the study of adsorption in BEEF-vdW (on RPBE's structures) run on B2Ni3O6 kotoite, (0 1 1) facet finished: spread of the adsorption energy of H over BEEF-vdW's ensemble = 0.18 eV